First-principles data

LiGaHfBr$_{6}$ in P-31c was studied in r2SCAN+rVV10 shifted to the HSE06 gap, where its refractive index at long wavelengths equals 2.09, its electronic permittivity equals 4.39, its refractive index at 589 nm equals 2.21, its birefringence at long wavelengths equals 0.026, its birefringence at 589 nm equals 0.041 and its Abbe number equals 11. Within r2SCAN shifted to the HSE06 gap, CsTlF$_{2}$ in C2/m is found to have a refractive index at long wavelengths of 1.74, an electronic permittivity of 3.03, a refractive index at 589 nm of 1.78, a birefringence at long wavelengths of 0.023, a birefringence at 589 nm of 0.029 and a Abbe number of 27. Within r2SCAN shifted to the HSE06 gap, Ag$_{2}$SnF$_{8}$ in C2/m is found to have a refractive index at long wavelengths of 1.71, an electronic permittivity of 2.93, a refractive index at 589 nm of 1.82, a birefringence at long wavelengths of 0.163, a birefringence at 589 nm of 0.187 and an onset of direct absorption at 1 per μm of 2.71 eV. Within r2SCAN+rVV10 shifted to the HSE06 gap, FrLuHgS$_{3}$ in Cmcm is found to have a refractive index at long wavelengths of 2.30, an electronic permittivity of 5.31, a refractive index at 589 nm of 2.43, a birefringence at long wavelengths of 0.197, a birefringence at 589 nm of 0.245 and a Abbe number of 13. Within r2SCAN+U shifted to the HSE06 gap, BaMgCoF$_{6}$ in C2/c is found to have a refractive index at long wavelengths of 1.45, an electronic permittivity of 2.10, a refractive index at 589 nm of 1.46, a birefringence at long wavelengths of 0.003, a birefringence at 589 nm of 0.004 and a Abbe number of 88. CuZrF$_{6}$ in C2/m was studied in r2SCAN shifted to the HSE06 gap, where its refractive index at long wavelengths equals 1.43, its electronic permittivity equals 2.03, its refractive index at 589 nm equals 1.43, its birefringence at long wavelengths equals 0.014, its birefringence at 589 nm equals 0.016 and its Abbe number equals 80. Within r2SCAN+rVV10 shifted to the HSE06 gap, Cs$_{3}$HBr$_{2}$ in P-3m1 is found to have a refractive index at long wavelengths of 1.64, an electronic permittivity of 2.70, a refractive index at 589 nm of 1.67, a birefringence at long wavelengths of 0.008, a birefringence at 589 nm of 0.009 and a Abbe number of 29. Within r2SCAN+rVV10 shifted to the HSE06 gap, Rb$_{2}$KLaCl$_{6}$ in P2$_{1}$/c is found to have a refractive index at long wavelengths of 1.59, an electronic permittivity of 2.52, a refractive index at 589 nm of 1.61, a birefringence at long wavelengths of 0.004, a birefringence at 589 nm of 0.005 and a Abbe number of 50. Rb$_{3}$NbPo$_{4}$ in I-43m was studied in r2SCAN+rVV10 shifted to the HSE06 gap, where its refractive index at long wavelengths equals 2.58, its electronic permittivity equals 6.65, its refractive index at 589 nm equals 3.11, its onset of direct absorption at 1 per μm equals 1.45 eV, its computed onset above band gap equals 0.00 eV and its onset of direct absorption at 10 per μm equals 1.92 eV. Na$_{3}$PtGa$_{3}$O$_{8}$ in R-3m was studied in r2SCAN shifted to the HSE06 gap, where its refractive index at long wavelengths equals 1.90, its electronic permittivity equals 3.62, its refractive index at 589 nm equals 1.94, its birefringence at long wavelengths equals 0.148, its birefringence at 589 nm equals 0.162 and its Abbe number equals 36. EuBi$_{2}$O$_{4}$Br in P4/mmm was studied in r2SCAN shifted to the HSE06 gap, where its refractive index at long wavelengths equals 2.23, its electronic permittivity equals 4.96, its refractive index at 589 nm equals 2.31, its birefringence at long wavelengths equals 0.100, its birefringence at 589 nm equals 0.100 and its onset of direct absorption at 1 per μm equals 3.19 eV. Within r2SCAN+rVV10 shifted to the HSE06 gap, Cs$_{3}$LaY$_{2}$S$_{6}$ in C2/m is found to have a refractive index at long wavelengths of 2.15, an electronic permittivity of 4.64, a refractive index at 589 nm of 2.25, a birefringence at long wavelengths of 0.058, a birefringence at 589 nm of 0.072 and a Abbe number of 15.